1. Ti4ZnGa5 (P4/m, No. 83): DFT (r2SCAN) (remark: metallic, and in good metals electrons carry most of the heat) ratio of bulk to shear moduli (K/G) 1.50, speed of sound (longitudinal) 5.86 km/s, transverse wave speed cT 3.48 km/s, Debye-averaged speed of sound 3.85 km/s, Debye temperature (ΘD) 461 K, minimum lattice thermal conductivity κ_min 1.2 W m-1 K-1
2. TeSeO4 (C222_1, No. 20): DFT (r2SCAN) CBM effective mass 1.64 m_0
3. cubic BAs (F-43m), vacancy of As next to a vacancy of B: DFT (r2SCAN) (remark: v_As–v_B(-1) can rearrange into a lower defect; v_As–v_B(-2) can rearrange into a lower defect; v_As–v_B can rearrange into a lower defect) trap level Et − Ev (-/2-) 0.89 eV
4. ZnGeP2 (110) deposited on TbNiSb (110): r2SCAN+rVV10 ideal work of separation 1.55 J/m², closest atomic contact across the interface 2.27 Å, dipole potential step across the interface 1.39 eV